1. Ti2Mo2C3 in C2/m: DFT (r2SCAN) heat of formation -0.62 eV atom⁻¹
2. Rh3MnMg3 in R-3m: r2SCAN + SOC magneto-crystalline anisotropy energy density K_MCA 0.24 MJ/m³, magnetic anisotropy energy (MAE) 0.17 meV per magnetic atom
3. Y3In2Te6 in C2/m: r2SCAN+rVV10 unscreened Drude ħω_p 1.93 eV, smallest eigenvalue of the unscreened plasma frequency tensor 1.62 eV, lowest plasmon energy 14.79 eV, total solar absorptance of an opaque surface 69 %, daylight transmittance of a 10 nm film 52 %, energy width ΔE of the hyperbolic window 0.00 eV
4. Ag2CaBaAsP in C2/m: DFT (r2SCAN) lowest q = 0 optical phonon frequency ν_opt (minus sign if imaginary) 55.07 1/cm